Simulation summary

DFT-LDA predicts that IrCaP [P6̄m2] has a unit-cell volume (3 atoms) of 56.39 Å³ and a volume per atom of 18.80 Å³.
MACE-MPA-0 (machine-learned potential) predicts that Mg2CdO3 [Immm] has a unit cell volume (12 atoms) of 133.0 Å³.
r2SCAN meta-GGA gives AgAsO₂ [P2₁/m] (remark: doubtful: it relaxed to a cell whose proportions differ from the given one's by over 8%) a unit cell volume (Z = 2) of 118.1 Å³.
r2SCAN meta-GGA predicts that NbTiSr₂O₆ [P4/mmm] has a unit cell volume of 125.8 Å³ and a number of atoms in the cell of 10.